First-principles data

## CuCo2O4 (space group Imma)
r2SCAN+U results
remark: may be too low, without LO-TO splitting
maximum phonon wavenumber: 669 cm^-1

## KZr2(AsO4)3 (space group R-3c)
r²SCAN results
maximum phonon wavenumber: 1020 cm^-1
highest zone-center longitudinal optical phonon frequency: 1020 cm^-1
average phonon frequency: 385 cm^-1
first-moment Debye temperature: 738 K
max. phononic bandgap width: 316 cm^-1
vibrational energy at 0 K: 71.6 meV atom⁻¹

## CsNiPdF5 (space group Imma)
r2SCAN+U results
maximum phonon wavenumber: 593 cm^-1
highest zone-center longitudinal optical phonon frequency: 575 cm^-1
average phonon frequency: 244 cm^-1
first-moment Debye temperature: 469 K
max. phononic bandgap width: 29 cm^-1
vibrational energy at 0 K: 45.5 meV atom⁻¹

## calcium iron oxide (Ca2Fe2O7) (space group Imma)
r2SCAN+U results
remark: may be too low, without LO-TO splitting
maximum phonon wavenumber: 659 cm^-1

## Ag2PO3F (silver fluorophosphate) (space group C2/c)
r²SCAN results
maximum phonon wavenumber: 1148 cm^-1
highest zone-center longitudinal optical phonon frequency: 1147 cm^-1
average phonon frequency: 360 cm^-1
first-moment Debye temperature: 690 K
max. phononic bandgap width: 227 cm^-1
vibrational energy at 0 K: 66.9 meV atom⁻¹

## C6H12MnN8O2 (space group C2/c)
r2SCAN+rVV10 results
maximum phonon wavenumber: 3380 cm^-1
highest zone-center longitudinal optical phonon frequency: 3380 cm^-1
average phonon frequency: 1061 cm^-1
first-moment Debye temperature: 2036 K
max. phononic bandgap width: 832 cm^-1
vibrational energy at 0 K: 197.4 meV atom⁻¹

## rubidium tin oxide (Rb2SnO2) (space group P212121)
r²SCAN results
maximum phonon wavenumber: 624 cm^-1
highest zone-center longitudinal optical phonon frequency: 624 cm^-1
average phonon frequency: 194 cm^-1
first-moment Debye temperature: 372 K
max. phononic bandgap width: 104 cm^-1
vibrational energy at 0 K: 36.1 meV atom⁻¹

## Nb2Ir2InSb (space group I-42d)
r²SCAN results
maximum phonon wavenumber: 245 cm^-1
highest zone-center longitudinal optical phonon frequency: 245 cm^-1
average phonon frequency: 164 cm^-1
first-moment Debye temperature: 315 K
max. phononic bandgap width: 0 cm^-1
vibrational energy at 0 K: 30.6 meV atom⁻¹

## (H3O)LiSO4 (space group Pna21)
r²SCAN results
maximum phonon wavenumber: 3019 cm^-1
highest zone-center longitudinal optical phonon frequency: 3019 cm^-1
average phonon frequency: 837 cm^-1
first-moment Debye temperature: 1605 K
max. phononic bandgap width: 844 cm^-1
vibrational energy at 0 K: 155.6 meV atom⁻¹

## intermetallic BaIrIn2 (space group Cmcm)
r²SCAN results
maximum phonon wavenumber: 161 cm^-1
average phonon frequency: 97 cm^-1
first-moment Debye temperature: 186 K
max. phononic bandgap width: 0 cm^-1
vibrational energy at 0 K: 18.1 meV atom⁻¹
cv at 298 K: 0.175 kJ/(kg K)

## SnBSe3 (space group P1)
r2SCAN+rVV10 results
maximum phonon wavenumber: 649 cm^-1
highest zone-center longitudinal optical phonon frequency: 649 cm^-1
average phonon frequency: 222 cm^-1
first-moment Debye temperature: 427 K
max. phononic bandgap width: 290 cm^-1
vibrational energy at 0 K: 41.4 meV atom⁻¹

## Mo2C (molybdenum hemicarbide) (space group P-3m1)
r²SCAN results
maximum phonon wavenumber: 667 cm^-1
average phonon frequency: 327 cm^-1
first-moment Debye temperature: 627 K
max. phononic bandgap width: 241 cm^-1
vibrational energy at 0 K: 60.7 meV atom⁻¹
cv at 298 K: 0.291 kJ/(kg K)
measured: Mo2C (α-Mo2C, orthorhombic, carbon ordered, Pbcn): Debye temperature 473 K (calorimetric)

## As2OS2 (space group P1)
r2SCAN+rVV10 results
maximum phonon wavenumber: 770 cm^-1
highest zone-center longitudinal optical phonon frequency: 770 cm^-1
average phonon frequency: 249 cm^-1
first-moment Debye temperature: 478 K
max. phononic bandgap width: 78 cm^-1
vibrational energy at 0 K: 46.3 meV atom⁻¹

## kieserite-type MgSeO4·H2O (space group C2/c)
r²SCAN results
maximum phonon wavenumber: 3360 cm^-1
highest zone-center longitudinal optical phonon frequency: 3359 cm^-1
average phonon frequency: 707 cm^-1
first-moment Debye temperature: 1356 K
max. phononic bandgap width: 1629 cm^-1
vibrational energy at 0 K: 131.5 meV atom⁻¹

## SiO2 (silicon(IV) oxide) (space group Cc)
r²SCAN results
maximum phonon wavenumber: 1277 cm^-1
highest zone-center longitudinal optical phonon frequency: 1277 cm^-1
average phonon frequency: 565 cm^-1
first-moment Debye temperature: 1083 K
max. phononic bandgap width: 234 cm^-1
vibrational energy at 0 K: 105.0 meV atom⁻¹
measured: SiO2 (alpha-quartz, P3121): Debye temperature 572 K (single crystal, 298 K, from elastic constants)

## strontium gold silicide (SrAu2Si2) (space group I4/mmm)
r²SCAN results
maximum phonon wavenumber: 387 cm^-1
average phonon frequency: 153 cm^-1
first-moment Debye temperature: 293 K
max. phononic bandgap width: 93 cm^-1
vibrational energy at 0 K: 28.4 meV atom⁻¹
cv at 298 K: 0.218 kJ/(kg K)

## bismuth indium sulfide (Bi3InS6) (space group Cmc21)
r2SCAN+rVV10 results
maximum phonon wavenumber: 348 cm^-1
highest zone-center longitudinal optical phonon frequency: 348 cm^-1
average phonon frequency: 157 cm^-1
first-moment Debye temperature: 302 K
max. phononic bandgap width: 12 cm^-1
vibrational energy at 0 K: 29.3 meV atom⁻¹

## CoP2 (space group P21/c)
r²SCAN results
maximum phonon wavenumber: 503 cm^-1
average phonon frequency: 327 cm^-1
first-moment Debye temperature: 628 K
max. phononic bandgap width: 0 cm^-1
vibrational energy at 0 K: 60.9 meV atom⁻¹
cv at 298 K: 0.500 kJ/(kg K)

## barium tungsten sulfide (Ba2WS5) (space group I4mm)
r2SCAN+rVV10 results
maximum phonon wavenumber: 541 cm^-1
highest zone-center longitudinal optical phonon frequency: 541 cm^-1
average phonon frequency: 178 cm^-1
first-moment Debye temperature: 342 K
max. phononic bandgap width: 129 cm^-1
vibrational energy at 0 K: 33.2 meV atom⁻¹

## Fe3Si (triiron silicide) (space group Fm-3m)
r²SCAN results
maximum phonon wavenumber: 358 cm^-1
average phonon frequency: 235 cm^-1
first-moment Debye temperature: 451 K
max. phononic bandgap width: 0 cm^-1
vibrational energy at 0 K: 43.7 meV atom⁻¹
cv at 298 K: 0.454 kJ/(kg K)
measured: Debye temperature 477 K

## Cu2Cr3HfSe8 (space group R-3m)
r²SCAN results
maximum phonon wavenumber: 273 cm^-1
average phonon frequency: 162 cm^-1
first-moment Debye temperature: 311 K
max. phononic bandgap width: 0 cm^-1
vibrational energy at 0 K: 30.1 meV atom⁻¹
cv at 298 K: 0.301 kJ/(kg K)

## Sb2S3 (diantimony trisulfide) (space group C2/m)
r2SCAN+rVV10 results
maximum phonon wavenumber: 352 cm^-1
highest zone-center longitudinal optical phonon frequency: 351 cm^-1

## kappa-phase Zr9Mo4O3
r²SCAN results
maximum phonon wavenumber: 472 cm^-1
average phonon frequency: 213 cm^-1
first-moment Debye temperature: 408 K
max. phononic bandgap width: 85 cm^-1
vibrational energy at 0 K: 39.6 meV atom⁻¹
cv at 298 K: 0.288 kJ/(kg K)

## AgIn2SbTe2 (space group Cmc21)
r2SCAN+rVV10 results
remark: may be too low, without LO-TO splitting
maximum phonon wavenumber: 193 cm^-1